Calculated properties

crystal, space group, theory, result
Ga3PAs2, Imm2, GFN1-xTB (tight binding), unit cell volume (Z = 2) 281.7 Å³
Ni2CuAl, Fmmm, PBEsol, unit cell volume (Z = 4) 179.1 Å³; volume per atom 11.19 Å³
HfNbC2, P6_3/mmc, r2SCAN, unit cell volume (Z = 2) 94.48 Å³
Ba2Sm2ZnMn2TiO11, P1, r²SCANh, unit cell volume 478.4 Å³; number of atoms in the cell 38
PbCd2SnSe4, Pmmm, SevenNet-l3i5 (machine-learned potential), unit cell volume 210.0 Å³; number of atoms in the cell 8
NiCo4Ge2, R-3m, PBEsol, unit cell volume (hexagonal axes) 246.5 Å³; number of atoms in the cell 21
CdZn2Bi2, P-3m1, r2SCAN, unit cell volume (5 atoms) 130.2 Å³
Y2S2Te, P-3m1, MACE-MPA-0 (machine-learned potential), unit cell volume (Z = 1) 134.7 Å³; volume per atom 26.93 Å³
Cs2Cu4ClF11, P21, r2SCAN, unit cell volume 559.8 Å³; number of atoms in the cell 36
24R-silicon carbide, -, GFN1-xTB (tight binding), unit cell volume (hexagonal axes) 541.6 Å³; number of formula units Z 24; volume per atom 11.28 Å³
ZrRu2O6, Pbcn, r2SCAN, unit cell volume (36 atoms) 398.5 Å³
In2AlAs3, Cmc2_1, PBEsol, unit cell volume (24 atoms) 629.0 Å³
BaCrN2, I-42d, r2SCAN, unit cell volume 250.9 Å³; number of atoms in the cell 16
Al2CO, Pna21, r2SCAN, unit cell volume 177.9 Å³; number of formula units Z 4
BeMgGe2N4, Ama2, r2SCAN, unit cell volume (Z = 4) 337.0 Å³; volume per atom 10.53 Å³
Mg2PbSiAs4, I-4, r²SCAN+SOC, unit cell volume 418.4 Å³; number of atoms in the cell 16